Computed values

KTiNbO₅ in Pnma / HSE06+D3 / volume of the unit cell (32 atoms) 457.3 Å³ / volume per atom 14.29 Å³
Ti₂CoNiSi₂ in Amm2 / MACE-MPA-0 (machine-learned potential) / unit cell volume (Z = 6) 469.9 Å³
CaMg₂As₂ in P-3m1 / r²SCAN+rVV10 / unit cell volume (Z = 1) 115.3 Å³ / volume per atom 23.07 Å³
BaClBr in P4/nmm / PET-MAD-S 1.6 (machine-learned potential) / unit-cell volume 213.7 Å³ / number of formula units Z 2
(NH₄)₄KMgZn₆In₂F₂₁ in P1 / r²SCAN / unit cell volume (51 atoms) 477.9 Å³
Mg2Zr2Cd in I4/mmm / WC / unit cell volume (10 atoms) 212.5 Å³ / volume per atom 21.25 Å³
BaTe₂O₆ in Cmcm / r²SCAN+rVV10 / cell volume V 521.3 Å³ / number of formula units Z 4
Ag4WO5 in Cmcm / HSE / volume of the conventional unit cell 849.6 Å³ / number of formula units Z 4 / volume per atom 21.24 Å³
LiTl3Mo2O8 in P63mc / r²SCAN / unit cell volume (Z = 2) 493.1 Å³ / volume per atom 17.61 Å³
AgCdIn₂V₃O₁₂ in C2/c / r²SCAN / unit-cell volume (76 atoms) 1088 Å³
CsHf₄S₈ in R-3m / r²SCAN+rVV10 / unit cell volume (hexagonal axes, Z = 3) 1156 Å³
NaCl-type chromium monoselenide / r²SCAN / unit cell volume 150.7 Å³ / number of atoms in the cell 8 / volume per atom 18.84 Å³
Ta₂V₂CN₃ in Pm / r²SCAN / unit cell volume (Z = 1) 79.06 Å³
CaAg₂In in I4/mmm / r²SCAN / unit cell volume 171.7 Å³ / number of formula units Z 2
SrMgAg₂Si₂ in P-3m1 / r²SCAN / unit-cell volume (6 atoms) 124.6 Å³
AcPtGe in P6₃/mmc / r²SCAN / volume of the conventional unit cell 148.5 Å³ / number of formula units Z 2